First-principles data

[r²SCAN+rVV10] 1T-Ta2CS2 (P-3m1, #164): thermal pressure slope ∂Pth/∂T along a at room temperature = 2.6 MPa/K, b-axis thermal pressure coefficient at room temperature = 2.6 MPa/K, ∂Pc/∂T at constant strain at room temperature = 0.73 MPa/K
[r²SCAN+rVV10] chalcopyrite CdSnP2 (I-42d): thermal pressure slope ∂Pth/∂T along a at room temperature = 0.95 MPa/K, b-axis thermal pressure coefficient at room temperature = 0.95 MPa/K, ∂Pc/∂T at constant strain at room temperature = 0.87 MPa/K
[r²SCAN] ScGe (Cmcm, #63): thermal pressure slope ∂Pth/∂T along a at room temperature = 2.9 MPa/K, b-axis thermal pressure coefficient at room temperature = 3.3 MPa/K, ∂Pc/∂T at constant strain at room temperature = 3.6 MPa/K